First-principles data

Formula & Symmetry & Theory & Result \\
\hline
AgTaCl6 & R-3 & HSE06 & unit cell volume (hexagonal axes, Z = 3) 643.8 Å³ \\
SnC2N2Se2 & P-1 & r2SCAN+rVV10 & cell volume V (Z = 2) 294.2 Å³ \\
Hf4NbC5 & I4/m & r2SCAN & unit cell volume 244.0 Å³; number of formula units Z 2 \\
Ga4As3P & P-43m & LDA & cell volume V (8 atoms) 173.8 Å³ \\
Zr3CN2 & Immm & BEEF-vdW & conventional cell volume (12 atoms) 150.0 Å³ \\
Rh3Al & Pm-3m & MS0 & unit cell volume 54.19 Å³; number of atoms in the cell 4 \\
SrCd2As2 & P-3m1 & r2SCAN & volume of the unit cell 129.3 Å³; number of atoms in the cell 5 \\
osbornite (titanium nitride) & - & PBEsol & unit-cell volume 74.43 Å³; number of formula units Z 4; volume per atom 9.303 Å³ \\